Simulation summary

formula, space group, case, lab value, method, remark, result
tetragonal Cd2GeSiAs4, #82, under an applied pressure of 1.5 GPa, -, DFT (PBEsol), -, lowest optical phonon at the zone centre (negative if imaginary) 39.50 cm⁻¹
Mn2(OH)2BrCl, P3m1, -, -, HSE06 hybrid DFT, -, theoretical band gap 3.93 eV
half-Heusler NiTbSb, -, n-type conduction, -, HSE06 hybrid DFT, -, Seebeck coefficient at 300 K (doping 1e+18 per cm³) -581 μV/K; Seebeck coefficient at 300 K (doping 1e+19 per cm³) -384 μV/K; Seebeck coefficient at 300 K (doping 1e+20 per cm³) -191 μV/K; Seebeck coefficient at 300 K (doping 1e+21 per cm³) -48 μV/K
Fr2ZnSe2, Ibam, -, -, r²SCAN+rVV10 shifted to the HSE06 gap, -, onset of direct absorption at 1 per μm 2.90 eV; theoretical onset above band gap 0.18 eV; onset of direct absorption at 10 per μm 3.86 eV; direct absorption at 589 nm 0.00 per μm; efficiency of an ideal solar cell 0.5 μm thick by direct absorption 5.4 %
cubic NpNaFr2Cl6, #225, -, -, r²SCAN+U, -, energy above hull 0.0 meV/atom; density 4.59 g/cm³
tetragonal Cr4MoW5, #123, -, -, r2SCAN meta-GGA, -, interband ε2 (3 eV) 25; interband ε2 (5 eV) 23
Ba(NO3)Cl, Pnma, interstitial O, -, r²SCAN with HSE06 band edges, further charges may be stable, emission width at 300 K (electron capture at charge +1) 0.60 eV
monoclinic Al2GaCu3Se6, #5, substitutional magnesium impurity at the gallium site, -, r²SCAN with HSE06 band edges, -, transition level above valence band (0/-1) 0.08 eV; transition level below conduction band (0/-1) 1.83 eV
orthorhombic Lu2EuO4, #62, -, -, r²SCAN shifted to the HSE06 gap, -, theoretical onset above band gap 0.00 eV; efficiency of an ideal solar cell 0.5 μm thick by direct absorption 21.5 %
cubic AgPt4Ca, #216, "substitutional cadmium impurity at the silver site, 1-in-8 replacement", -, r2SCAN meta-GGA, doubtful, density of states within about 0.4 eV of the Fermi level 0.502 states/eV per atom
rhombohedral Ag7Cu, #166, -, -, r2SCAN meta-GGA, -, unscreened plasma energy of free electrons 9.07 eV; least unscreened plasma energy over polarisations 8.92 eV; lowest plasmon 7.16 eV; plasmonic quality −ε1/ε2 at 633 nm 10; sunlight absorbed by an opaque piece 10 %; daylight through a 10 nm film 58 %
Ta4MnSi, P4/mcc, "(101) surface, 3.9 Å film", -, r2SCAN meta-GGA, -, work function 4.30 eV
monoclinic Pd8Fe2Ge, #12, -, -, r2SCAN meta-GGA, -, states at the Fermi level 0.48 per eV per atom
hexagonal Ta5N6, #193, single palladium impurity atom, -, r2SCAN meta-GGA, -, heat of solution of Pd 1.45 eV; heat of solution of Pd at saturation 1.60 eV; change of volume by one atom of Pd 3.7 Å³
orthorhombic C8H12B2N4O5, #18, -, -, r²SCAN+rVV10, -, electron density of states mass 4.6 m_e; effective density of conduction states at 300 K 2.5e+20 per cm³; distance to the next conduction band 0.00 eV; hole mass 2.5 m_e; hole density of states mass 4.5 m_e; effective density of valence states at 300 K 2.4e+20 per cm³
cubic Sr, #225, -, "density 2.64 g/cm³ (fcc, 293.15 K)", r2SCAN meta-GGA, -, density 2.54 g/cm³
orthorhombic In2BaSe4, #70, "antisite selenium on the indium sublattice, Wyckoff site 32h, x = 0.09, y = 0.3, z = 0.25, growth conditions giving the lowest defect formation energy", -, r²SCAN+rVV10 with HSE06 band edges, further charges may be stable, formation energy with Fermi level in mid gap 1.35 eV
monoclinic Ba3Se4I2, #15, "(110) slab, BaI-terminated, with Se beneath, from the bulk band edges", -, HSE06 hybrid DFT, -, surface ionization energy 4.65 eV
tetragonal CrNbC, #129, -, -, r2SCAN meta-GGA, -, bulk modulus 177 GPa
tetragonal BaGe2As2, #105, "substitutional sulfur impurity at the arsenic site, Δμ at the growth limit of lowest defect ΔH_f", -, r²SCAN+rVV10 with HSE06 band edges, -, formation energy with Fermi level in mid gap 1.36 eV
triclinic PdB12S11O54, #1, -, -, r²SCAN+rVV10, -, bulk modulus 39 GPa
rhombohedral Ga3CuHf2, #166, -, -, r2SCAN meta-GGA, -, energy of formation -0.45 eV/atom
Zn(C3H2O2N3)(HCO2), Pca21, -, -, r2SCAN meta-GGA, -, energy of formation -0.41 eV/atom
Ge0.19Si0.22As0.29Se0.3 glass, -, -, -, r²SCAN+rVV10, a learned potential made the glass; this method failed its lab check; its conductivities tend to be low, Allen-Feldman thermal conductivity (100 K) 0.179 W/(m K); Allen-Feldman thermal conductivity (150 K) 0.193 W/(m K); Allen-Feldman thermal conductivity (200 K) 0.200 W/(m K); Allen-Feldman thermal conductivity (250 K) 0.203 W/(m K); Allen-Feldman thermal conductivity (400 K) 0.208 W/(m K); Allen-Feldman thermal conductivity (500 K) 0.209 W/(m K)